LiZnN (F-43m) was studied in r2SCAN+SOC (remark: The undoped crystal's own electrons and holes change the coefficient by 10 μV/K or more up to 10¹⁸ per cm³ at 900 K, and the second set's often at heavier doping and lower temperature too. Those values hang on the gap, and on giving electrons and holes the same relaxation time. r2SCAN usually makes a gap too narrow. HSE06 gives these bands a gap of 1.90 eV), where its undoped conductivity over relaxation time (600 K) equals 0.00026 ×10¹⁸ per Ω m s and its undoped conductivity over relaxation time (900 K) equals 0.014 ×10¹⁸ per Ω m s.

Within r²SCAN, Ag5(PO4)Se (P4/nmm) is found to have an electron density of states mass of 0.29 m_e, an effective density of conduction states at 300 K of 3.9e+18 per cm³, a distance to the next conduction band of 1.48 eV, a hole mass of 0.71 m_e, a hole density of states mass of 1.9 m_e and an effective density of valence states at 300 K of 6.4e+19 per cm³.

Within PBEsol+SOC, L12 TiIr3 (Pm-3m) is found to have an electron phonon coupling lambda of 0.38, a three lowest branches share of lambda of 25 %, a superconducting temperature of 0.20 K, a superconducting temperature anisotropic of 0.25 K, a superconducting temperature by McMillan's formula of 0.23 K and a superconducting temperature by Allen and Dynes formula of 0.23 K.

Within SOGGA, Re2PbO6 (P-31m) (remark: doubtful) is found to have a volume of 13.9 Å³/atom.

C3H4KN3O4 (C2/m) was studied in r2SCAN+rVV10 shifted to the HSE06 gap, where its refractive index at long wavelengths equals 1.66, its electronic permittivity equals 2.74, its refractive index at 589 nm equals 1.68, its birefringence at long wavelengths equals 0.330, its birefringence at 589 nm equals 0.355 and its Abbe number equals 41.

Within r²SCAN, Ir5Sc2B4 (Fmmm) is found to have a field gradient Vzz (Sc) of -1.84 ×10²¹ V/m², a field gradient's asymmetry (Sc) of 0.81, a quadrupole coupling size (Sc) of 9.81 MHz, a highest NQR line (Sc) of 1.95 MHz, a field gradient Vzz (B) of 1.14 ×10²¹ V/m² and a field gradient's asymmetry (B) of 0.86.

Within r²SCAN, RhLaTeO6 (P-31c) is found to have an electron Frohlich coupling of 4.78, an electron polaron binding of 248 meV and a mean longitudinal polar phonon of 48 meV.

Within HSE12, Ni2In-type CaH2 (input structure: Cmcm, No. 63) is found to have a theoretical band gap of 1.82 eV.

crystalline Re on amorphous Al2O3 with 7 O/nm² between them was studied in r2SCAN with HSE06 band edges (remark: a learned potential made the glass; doubtful), where its hole barrier equals 3.136 eV.

GaIn2BSb2P2 (Pmm2) was studied in r2SCAN-L, where its energy of formation equals 0.01 eV/atom.

Within GLLB-SC, MgGeN2 (P3m1) is found to have a mean electron mass of 0.19 m_e.

Within HSE06+D3, SnGa2ZnP4 (I-4) is found to have a theoretical band gap of 1.91 eV.

A (1 0 0) slab of bonshtedtite (Na3FeCO7P) (top layer O, then O and NaFeO2) was studied in r2SCAN+U, where its moment within spheres of topmost atoms (Fe) equals 3.43 μB.

Mn2LaSb2 (P-3m1) was studied in MACE-MPA-0 (machine-learned potential), where its lowest optical phonon at the zone centre (negative if imaginary) equals 60.48 cm⁻¹.

PdCuZnAl (P4mm) was studied in r²SCAN, where its bulk modulus equals 148 GPa.

Within r2SCAN+SOC, In4Se3 (Pnnm) (remark: The undoped crystal's own electrons and holes change the coefficient by 10 μV/K or more up to 10¹⁸ per cm³ at 600 K and up to 10¹⁹ at 900 K, and the second set's often at heavier doping and lower temperature too. Those values, of which some even have their sign reversed, hang on the gap, and on giving electrons and holes the same relaxation time. r2SCAN usually makes a gap too narrow. HSE06 gives these bands a gap of 0.59 eV) is found to have a undoped conductivity over relaxation time (c, 300 K) of 0.00026 ×10¹⁸ per Ω m s, a undoped conductivity over relaxation time (c, 600 K) of 0.038 ×10¹⁸ per Ω m s and a undoped conductivity over relaxation time (c, 900 K) of 0.28 ×10¹⁸ per Ω m s.

FeOCl (Pmmn) (T/K = 600) was studied in r2SCAN+U+rVV10, where its median free path (heat carriers) equals 22 nm, its median speed (heat carriers) equals 3.2 km/s and its median lifetime (heat carriers) equals 5.8 ps.

Within PBEsol, Mn7Co (Fm-3m) (in the CoNi7 lattice) is found to have a lowest optical phonon at the zone centre (negative if imaginary) of 139.5 cm⁻¹.

Within a dielectric-dependent hybrid+SOC, the SrSn0.5Ti0.5O3/BiAl0.25Lu0.75O3 interface on a (001) SrSn0.5Ti0.5O3 substrate is found to have a hole barrier from the first layer into the second of -1.001 eV, a theoretical first layer's gap of 5.251 eV and a theoretical second layer's gap of 3.500 eV.

Within r²SCAN, the VNbO5 (1 0 0) surface (Pnma) (top layer O, then V) is found to have an outer atoms move out from slab middle (O) of -0.17 Å.

V_Ba in TiBaO3 (C2221) (8c site at fractional coordinates (0.01, 0.33, 0.1), growth optimized for forming this defect) was studied in r2SCAN with HSE06 band edges, where its formation energy with Fermi level at valence band top (charge +4) equals 0.32 eV, its formation energy with Fermi level at valence band top (charge +3) equals -0.21 eV, its formation energy with Fermi level at valence band top (charge +2) equals 0.76 eV, its formation energy with Fermi level at valence band top (charge +1) equals 2.42 eV, its formation energy with Fermi level at valence band top (charge 0) equals 3.42 eV and its formation energy with Fermi level at valence band top (charge -2) equals 5.02 eV.

Within r²SCAN, Cd2TlRb2F7 (I4/mmm) is found to have an energy above hull of 22 meV/atom, a cohesive energy of 3.54 eV/atom, a density of 5.52 g/cm³ and a formation energy with spin-orbit coupling of -2.533 eV/atom.

Mn3Ga (P63/mmc) was studied in PBEsol+SOC, where its net moment equals 0.78 μB/atom. In the lab, Mn3Ga (tetragonal D0_22, I4/mmm) shows a saturation moment per atom of 0.25 μB (approximate value).

Within r²SCAN, RuP2O7 (P-1) is found to have a bulk over shear modulus of 1.67, a longitudinal sound speed of 5.85 km/s, a transverse sound speed of 3.38 km/s, a mean sound speed of 3.75 km/s, a Debye temperature of 480 K and a minimum lattice thermal conductivity of 1.3 W/(m K).

Sb2TeSe2(0001) on a BaB2O4(11-20) substrate was studied in r2SCAN+rVV10, where its work of separation equals 0.33 J/m² and its shortest distance across equals 2.66 Å.

Ce4N2Te2Se (C2/m) was studied in r2SCAN+rVV10, where its electrons per atom (filled shells, Te 5s) equals 1.7, its band centre from the Fermi level (filled shells, Te 5s) equals -11.34 eV, its electrons per atom (filled shells, Te 5p) equals 4.6, its band centre from the Fermi level (filled shells, Te 5p) equals -2.91 eV, its electrons per atom (filled shells, Se 4p) equals 4.5 and its band centre from the Fermi level (filled shells, Se 4p) equals -4.01 eV.

Within r2SCAN+D3(BJ)-ATM, AlBiPAs (R3m) is found to have a density of states within about 0.2 eV of the Fermi level of 0.271 states/eV per atom.

Within r²SCAN, LiEu2(CN2)I3 (Fd-3m) is found to have a mean on site force constant (Li) of 20 N/m, a mean on site force constant (Eu) of 70 N/m, a mean on site force constant (C) of 840 N/m, a mean on site force constant (N) of 463 N/m and a mean on site force constant (I) of 43 N/m.

Within r2SCAN+rVV10, the IO2F (1 0 1) surface (P212121) (top layer F, then O) is found to have a tensile surface stress averaged over directions of 0.1 N/m.

Within r²SCAN, CaCTeO5 (Pbca) is found to have a rms displacement along one axis at 0 K (Ca) of 0.049 Å, a rms displacement along one axis at 0 K (C) of 0.053 Å, a rms displacement along one axis at 0 K (Te) of 0.035 Å and a rms displacement along one axis at 0 K (O) of 0.062 Å.

Within r²SCAN, WSc6Sb2 (P-62m) is found to have a mean Bader charge (Sc) of 1.36 e, a mean Bader charge (W) of -3.97 e and a mean Bader charge (Sb) of -2.09 e.

Ir2VTa (P4/mmm) was studied in r²SCAN, where its plasma frequency equals 4.71 eV, its rms Fermi velocity equals 5.12 ×10⁵ m/s, its resistivity times mean free path equals 12.5 ×10⁻¹⁶ Ω m², its lowest plasma frequency equals 3.45 eV, its highest plasma frequency equals 5.22 eV and its resistivity times mean free path along best axis equals 10.1 ×10⁻¹⁶ Ω m².